formula & symmetry & system & theory & remark & result \\
\hline
Sr$_{2}$NBr & R$\bar{3}$m & conduction electrons & r2SCAN with spin–orbit coupling & - & Seebeck coefficient at 300 K and a carrier concentration of 1e+18 cm⁻³ -527 uV/K; Seebeck coefficient at 300 K and a carrier concentration of 1e+19 cm⁻³ -330 uV/K; Seebeck coefficient at 300 K and a carrier concentration of 1e+20 cm⁻³ -150 uV/K; Seebeck coefficient at 300 K and a carrier concentration of 1e+21 cm⁻³ -43 uV/K \\
BaSn$_{2}$S$_{5}$ & Pccn & holes & r2SCAN with spin–orbit coupling & - & Seebeck coefficient at 300 K and a carrier concentration of 1e+18 cm⁻³ 684 uV/K; Seebeck coefficient at 300 K and a carrier concentration of 1e+19 cm⁻³ 486 uV/K; Seebeck coefficient at 300 K and a carrier concentration of 1e+20 cm⁻³ 294 uV/K; Seebeck coefficient at 300 K and a carrier concentration of 1e+21 cm⁻³ 121 uV/K \\
Sr$_{2}$SnSe$_{3}$ & Immm & conduction electrons & r2SCAN with spin–orbit coupling & - & Seebeck coefficient at 300 K and a carrier concentration of 1e+18 cm⁻³ -503 uV/K; Seebeck coefficient at 300 K and a carrier concentration of 1e+19 cm⁻³ -307 uV/K; Seebeck coefficient at 300 K and a carrier concentration of 1e+20 cm⁻³ -126 uV/K; Seebeck coefficient at 300 K and a carrier concentration of 1e+21 cm⁻³ -34 uV/K \\
BaAl$_{2}$Si$_{3}$O$_{4}$N$_{4}$ & Cmc2$_{1}$ & holes & r2SCAN with spin–orbit coupling & - & Seebeck coefficient at 300 K and a carrier concentration of 1e+18 cm⁻³ 680 uV/K; Seebeck coefficient at 300 K and a carrier concentration of 1e+19 cm⁻³ 482 uV/K; Seebeck coefficient at 300 K and a carrier concentration of 1e+20 cm⁻³ 284 uV/K; Seebeck coefficient at 300 K and a carrier concentration of 1e+21 cm⁻³ 98 uV/K \\
MgC$_{2}$S$_{2}$O$_{6}$F$_{6}$ & R$\bar{3}$ & conduction electrons & HSE06 with spin–orbit coupling & - & Seebeck coefficient at 300 K and a carrier concentration of 1e+18 cm⁻³ -506 uV/K; Seebeck coefficient at 300 K and a carrier concentration of 1e+19 cm⁻³ -310 uV/K; Seebeck coefficient at 300 K and a carrier concentration of 1e+20 cm⁻³ -131 uV/K; Seebeck coefficient at 300 K and a carrier concentration of 1e+21 cm⁻³ -31 uV/K \\
Ba3SnO5 & I4/mcm & electrons & r2SCAN with spin–orbit coupling & - & Seebeck coefficient at 300 K and a carrier concentration of 1e+18 cm⁻³ -397 uV/K; Seebeck coefficient at 300 K and a carrier concentration of 1e+19 cm⁻³ -207 uV/K; Seebeck coefficient at 300 K and a carrier concentration of 1e+20 cm⁻³ -66 uV/K \\
Sn$_{3}$(PO$_{4}$)F$_{3}$ & R3 & conduction electrons & HSE06 with spin–orbit coupling & - & Seebeck coefficient at 300 K and a carrier concentration of 1e+18 cm⁻³ -681 uV/K; Seebeck coefficient at 300 K and a carrier concentration of 1e+19 cm⁻³ -483 uV/K; Seebeck coefficient at 300 K and a carrier concentration of 1e+20 cm⁻³ -288 uV/K; Seebeck coefficient at 300 K and a carrier concentration of 1e+21 cm⁻³ -116 uV/K \\
SmCdGa & P-62m & electrons & HSE & - & Seebeck coefficient at 300 K and a carrier concentration of 1e+18 cm⁻³ -14 uV/K; Seebeck coefficient at 300 K and a carrier concentration of 1e+19 cm⁻³ -14 uV/K; Seebeck coefficient at 300 K and a carrier concentration of 1e+20 cm⁻³ -13 uV/K; Seebeck coefficient at 300 K and a carrier concentration of 1e+21 cm⁻³ -11 uV/K \\
Ba$_{2}$PrSbO$_{6}$ & R$\bar{3}$ & conduction electrons & r2SCAN with spin–orbit coupling & - & Seebeck coefficient at 300 K and a carrier concentration of 1e+18 cm⁻³ -518 uV/K; Seebeck coefficient at 300 K and a carrier concentration of 1e+19 cm⁻³ -322 uV/K; Seebeck coefficient at 300 K and a carrier concentration of 1e+20 cm⁻³ -144 uV/K; Seebeck coefficient at 300 K and a carrier concentration of 1e+21 cm⁻³ -39 uV/K \\
Ba2TiSe3S & Immm & holes & r2SCAN with spin–orbit coupling & The undoped crystal's own electrons and holes change the coefficient by 10 μV/K or more up to 10²⁰ per cm³ at 300 K, up to 10²⁰ at 600 K and up to 10²¹ at 900 K, and the second set's often at heavier doping and lower temperature too. Those values, of which some even have their sign reversed, hang on the gap, and on giving electrons and holes the same relaxation time. r2SCAN usually makes a gap too narrow. HSE06 gives these bands a gap of 0.36 eV & Seebeck coefficient at 300 K and a carrier concentration of 1e+18 cm⁻³ -48 uV/K; Seebeck coefficient at 300 K and a carrier concentration of 1e+20 cm⁻³ 134 uV/K; Seebeck coefficient at 300 K and a carrier concentration of 1e+21 cm⁻³ 56 uV/K \\
ZrGeTeSe$_{3}$ & Cmc2$_{1}$ & holes & r2SCAN with spin–orbit coupling & The undoped crystal's own electrons and holes change the coefficient by 10 μV/K or more up to 10¹⁸ per cm³ at 600 K and up to 10¹⁹ at 900 K, and the second set's often at heavier doping and lower temperature too. Those values hang on the gap, and on giving electrons and holes the same relaxation time. r2SCAN usually makes a gap too narrow. HSE06 gives these bands a gap of 0.86 eV & Seebeck coefficient at 300 K and a carrier concentration of 1e+18 cm⁻³ 419 uV/K; Seebeck coefficient at 300 K and a carrier concentration of 1e+19 cm⁻³ 228 uV/K; Seebeck coefficient at 300 K and a carrier concentration of 1e+20 cm⁻³ 78 uV/K; Seebeck coefficient at 300 K and a carrier concentration of 1e+21 cm⁻³ 16 uV/K \\
halite (NaCl) & - & holes & HSE06 with spin–orbit coupling & - & Seebeck coefficient at 300 K and a carrier concentration of 1e+18 cm⁻³ 687 uV/K; Seebeck coefficient at 300 K and a carrier concentration of 1e+19 cm⁻³ 489 uV/K; Seebeck coefficient at 300 K and a carrier concentration of 1e+20 cm⁻³ 295 uV/K; Seebeck coefficient at 300 K and a carrier concentration of 1e+21 cm⁻³ 135 uV/K \\
ilmenite-type TlSbO$_{3}$ & - & conduction electrons & r2SCAN with spin–orbit coupling & - & Seebeck coefficient at 300 K and a carrier concentration of 1e+18 cm⁻³ -642 uV/K; Seebeck coefficient at 300 K and a carrier concentration of 1e+19 cm⁻³ -444 uV/K; Seebeck coefficient at 300 K and a carrier concentration of 1e+20 cm⁻³ -246 uV/K; Seebeck coefficient at 300 K and a carrier concentration of 1e+21 cm⁻³ -63 uV/K \\
NaInO2 & R-3m & electrons & HSE06 with spin–orbit coupling & - & Seebeck coefficient at 300 K and a carrier concentration of 1e+18 cm⁻³ -342 uV/K; Seebeck coefficient at 300 K and a carrier concentration of 1e+19 cm⁻³ -158 uV/K; Seebeck coefficient at 300 K and a carrier concentration of 1e+20 cm⁻³ -44 uV/K \\
La$_{4}$As$_{2}$O$_{4}$S$_{5}$ & P1 & holes & r2SCAN with spin–orbit coupling & - & Seebeck coefficient at 300 K and a carrier concentration of 1e+18 cm⁻³ 666 uV/K; Seebeck coefficient at 300 K and a carrier concentration of 1e+19 cm⁻³ 468 uV/K; Seebeck coefficient at 300 K and a carrier concentration of 1e+20 cm⁻³ 268 uV/K; Seebeck coefficient at 300 K and a carrier concentration of 1e+21 cm⁻³ 71 uV/K \\
Ag3VO4 & C2/c & electrons & r2SCAN with spin–orbit coupling & The undoped crystal's own electrons and holes change the coefficient by 10 μV/K or more up to 10¹⁸ per cm³ at 900 K, and the second set's often at heavier doping and lower temperature too. Those values hang on the gap, and on giving electrons and holes the same relaxation time. r2SCAN usually makes a gap too narrow. HSE06 gives these bands a gap of 2.03 eV & Seebeck coefficient at 300 K and a carrier concentration of 1e+18 cm⁻³ -605 uV/K; Seebeck coefficient at 300 K and a carrier concentration of 1e+19 cm⁻³ -407 uV/K; Seebeck coefficient at 300 K and a carrier concentration of 1e+20 cm⁻³ -212 uV/K; Seebeck coefficient at 300 K and a carrier concentration of 1e+21 cm⁻³ -55 uV/K \\